Computed values

KCO2H in Cmcm by r2SCAN+D3(BJ) => volume of the unit cell (Z = 4) 266.8 Å³
SnZrO4 in Pnc2 by DFT-r2SCAN => volume of the unit cell (Z = 2) 146.6 Å³
HgLi2Cl4 in Fd-3m by r2SCAN+rVV10 => volume of the unit cell 1200 Å³, number of atoms in the cell 56
Ba15MgSn8O32 in Cm by r2SCANh => volume of the unit cell (112 atoms) 1821 Å³
Nb6MnAl in Pm-3 by DFT-PBEsol => volume of the unit cell 131.2 Å³, number of atoms in the cell 8
Sn2TiS3Se3 in R3 by HSE06+D3 => volume of the unit cell (hexagonal axes, Z = 3) 650.7 Å³, volume per atom 24.10 Å³
ScCuCs2Br6 in P4/mmm by WC => volume of the unit cell (Z = 1) 303.4 Å³
K2Te in Fm-3m by DFT-PBEsol => volume of the unit cell (12 atoms) 531.3 Å³, volume per atom 44.27 Å³